Q: What does r²SCAN give for interstitial C in ScZr3N4 in Pm-3m?
A: The change in cell volume induced by one extra carbon atom is 11.1 Å3 and the net spin moment change of the simulation cell after inserting one carbon atom is 0.00 Bohr magnetons.